Simulation summary

When WZn₈Mg₁₈O₂₇ in R3̄m is calculated with r2SCAN, the shear modulus is 94 GPa and the Young's modulus is 238 GPa. When SnCu₂Te₂Se in Imm2 is calculated with r2SCAN+rVV10, the shear modulus is 23 GPa and the Young's modulus is 60 GPa. When Zr₄YN₆ in Cmcm is calculated with r2SCAN, the shear modulus is 128 GPa and the Young's modulus is 320 GPa. We ran r2SCAN on Ti₂ZrScSb₂ in I4mm and found that its shear modulus is 55.5 GPa, its Young's modulus is 142 GPa, its Poisson ratio is 0.28, its density is 6.31 g/cm³, its hydrostatic bulk modulus is 106 GPa and its universal anisotropy index is 0.96.